{"formula": "In3AlGaP2As3", "sg": "Pm", "xc": "MACE-MPA-0 (machine-learned potential)", "unit-cell volume (20 atoms) [Å³]": 519.5, "volume per atom [Å³]": 25.98}
{"formula": "Zr₆ScGa₂N₃", "sg": "C2/m", "xc": "MACE-MPA-0 (machine-learned potential)", "cell volume V [Å³]": 402.4, "number of formula units Z": 2, "volume per atom [Å³]": 16.77}
{"formula": "Na₂Ni₂NpSe₄", "sg": "P1̄", "xc": "r²SCAN", "unit cell volume (9 atoms) [Å³]": 198.8}
{"formula": "TiCuFeAl", "sg": "F4̄3m", "xc": "r²SCAN", "cell volume V [Å³]": 203.5, "number of atoms in the cell": 16}
{"formula": "NbCu₃Al", "sg": "Cmcm", "xc": "SG4", "volume of the conventional unit cell (20 atoms) [Å³]": 266.3, "volume per atom [Å³]": 13.32}
{"formula": "Tl₂TeI₆", "sg": "P2₁/c", "xc": "rVV10", "conventional cell volume [Å³]": 738.9, "number of formula units Z": 2}
{"formula": "CsLiTeBr₄Cl₂", "sg": "C2", "xc": "GGA-PBEsol", "cell volume V (Z = 2) [Å³]": 642.9}
{"formula": "KLiZnO₂", "sg": "P3m1", "xc": "TM", "unit cell volume (5 atoms) [Å³]": 62.89}